MgSc2Se4 in R-3m | PET-OMAD-S+D3(BJ) (machine-learned potential) | unit cell volume (hexagonal axes): 535.0 Å³ | number of atoms in the cell: 21
PbCdS₂ in P4/mmm | PBEsol | unit cell volume: 91.02 Å³ | number of formula units Z: 1
GdScS3 in Pnma | rVV10 | unit cell volume: 437.2 Å³ | number of atoms in the cell: 20 | volume per atom: 21.86 Å³
KCuS in Pnma | HSE06 | volume of the unit cell (Z = 4): 363.7 Å³
Ca₂LaAgSe₄ in Cmmm | HSE06 | cell volume (Z = 2): 425.7 Å³ | volume per atom: 26.61 Å³
Ga₃Al₅O₁₂ in P1̄ | r2SCANh | unit cell volume: 707.2 Å³ | number of formula units Z: 4
SrLaAgSn in F4̄3m | vdW-DF-cx | volume of the unit cell (16 atoms): 469.2 Å³
Ni5SnSb in P4/mmm | LDA | volume of the conventional unit cell: 93.44 Å³ | number of atoms in the cell: 7